First-principles data

Q: What does r2SCAN meta-GGA give for BaPdAgSn₂ in P4/nmm?
A: The mean Ba Bader volume is 26.9 Å3, the mean Pd Bader volume is 24.6 Å3, the mean Ag Bader volume is 23.8 Å3 and the mean Sn Bader volume is 26.1 Å3.

Task: estimate the r2SCAN+U result for Fe₇Si₄O₁₆ in P1.
Answer: magnetic moment per atom 0.1 μ_B/atom

Q: What does r2SCAN meta-GGA give for Ca2Cu4InGa3 in P-4m2?
A: The calcium 3d density of states at the Fermi energy per eV per calcium atom is 0.46, the copper 3d density of states at the Fermi energy per eV per copper atom is 0.11, the indium 5s density of states at the Fermi energy per eV per indium atom is 0.053, the indium 5p density of states at the Fermi energy per eV per indium atom is 0.45, the gallium 4s density of states at the Fermi energy per eV per gallium atom is 0.043 and the gallium 4p density of states at the Fermi energy per eV per gallium atom is 0.61.

Task: estimate the r2SCAN meta-GGA result for HfAl₂Ge in I4/mmm.
Answer: shear modulus 73.1 GPa, Young's modulus of elasticity 182 GPa, ν 0.24, ρ_calc 7.50 g/cm³, bulk modulus B 117 GPa and universal anisotropic index 0.65

Q: What does HSE06 + spin-orbit coupling give for Zr₂Pt₂AlSb in I4̄2d?
A: The equilibrium electron-hole pair density of the undoped crystal at 900 K is 8.2e+16 cm⁻³.

Q: What does r2SCAN + spin-orbit coupling give for CrMnFe in I4mm?
A: The magneto-crystalline anisotropy energy density K_MCA is -1.74 MJ/m³, the MAE is -0.14 meV per magnetic atom and the spin-only saturation magnetization μ₀M_s is 1.08 T.

Q: What does r2SCAN meta-GGA give for TaMo in Cmmm?
A: The bulk modulus is 235 GPa.

Task: estimate the r2SCAN meta-GGA result for Ru5Rh3 in Im-3m.
Answer: computed Eg 0.0 eV

Q: What does HSE06 hybrid DFT give for a Fe(Al) center in melt-quenched amorphous Al₄₀O₆₀ (averaged over sites) (remark: this method missed its lab check; a learned potential made the glass)?
A: The vertical charge transition level above the VBM, charge +1 to 0 is 2.46 eV, the vertical defect level below Ec, charge state +1 to 0 is 2.99 eV, the vertical charge transition level above the VBM, charge 0 to -1 is 4.85 eV, the vertical defect level below Ec, charge state 0 to -1 is 0.62 eV, the vertical charge transition level above the VBM, charge -1 to 0 is 2.30 eV and the vertical defect level below Ec, charge state -1 to 0 is 3.16 eV.

Q: What does r2SCAN meta-GGA give for the Y₀.₉Hf₀.₁O₁.₅₅/SiGe₃ heterojunction (remark: a learned potential made the glass; this method failed its lab check)?
A: The density of the insulating layer is 5.398 g/cm³ and the high-frequency dielectric constant of the insulator is 3.821.

Q: What does HSE06 hybrid DFT give for CdAsP (001) in I2₁2₁2₁ (terminated by 2 As, with P beneath, from the bulk band edges)?
A: The surface ionisation energy is 5.5 eV.

Q: What does r2SCAN meta-GGA give for Nb₂Te₃O₁₁ in P2₁2₁2?
A: The electron effective mass for density of states calculations is 13 m_e, the Nc at 300 K is 1.2e+21 cm⁻³, the spacing of the two lowest CBs is 0.00 eV, the effective mass of holes is 1.9 m_e, the valence band DOS mass is 4.9 m_e and the hole effective density of states (Nv) at 300 K is 2.7e+20 cm⁻³.

Task: estimate the r2SCAN + spin-orbit coupling result for LaNi₄Pd₈ in I4/mmm.
Answer: spin-only saturation magnetization μ₀M_s 0.28 T

Task: estimate the vdW-DF-cx result for CO2 in Pa-3.
Answer: formation energy -1.4 eV per atom

Q: What does r2SCAN+rVV10 give for CsCdRhBr₆ in P312?
A: The formation energy is -1.0 eV per atom.

Q: What does r2SCAN-L give for wurtzite SiC (under biaxial strain of +2.4% in the (112̄0) plane, other dimensions fixed)?
A: The computed minimum vertical band gap is 4.215 eV.
In experiments on unstrained SiC (cubic, F-43m), the smallest direct gap is 6.0 eV (300 K).

Task: estimate the r2SCAN meta-GGA result for LaCr2P2 in I4/mmm.
Answer: average partial charge on lanthanum by Bader partitioning 1.57 e, average partial charge on chromium by Bader partitioning 0.74 e and average partial charge on phosphorus by Bader partitioning -1.52 e

Q: What does r2SCAN+rVV10 give for Fm-3m Co2FeAl(110) on P42/mnm ZnF2(100)?
A: The shortest interatomic distance across the interface is 1.81 Å and the interface dipole (ID) is -1.52 eV.

Q: What does HSE06+D3 give for BaBiO₂I in Cmcm?
A: The computed direct band gap is 4.31 eV, the ρ_calc is 7.03 g/cm³ and the decomposition energy (negative if stable) is -89 meV atom⁻¹.

Task: estimate the r2SCAN+rVV10 result for C₃₂H₂₆O₈ in P1̄.
Answer: formation energy -0.2 eV per atom

Task: estimate the r2SCAN meta-GGA result for Ca₅Ge₂P in I4/mcm.
Answer: electron population outside the atomic regions per formula unit 0.38

Q: What does HSE06 hybrid DFT give for cubic pyrochlore Pb₂Ta₂O₇?
A: The computed direct band gap is 2.66 eV and the computed E_gap with SO coupling is 2.56 eV.

Q: What does r2SCAN meta-GGA give for Y₃FeSe in P2₁/m?
A: The magnetic moment per atom is 0.0 μ_B/atom.

Q: What does PBEsol+DMFT give for SbNi₂GaO₆ in R3?
A: The largest long-lived d-shell local moment in the paramagnetic state is 1.878 μ_B and the largest instantaneous d-electron local moment is 1.913 μ_B.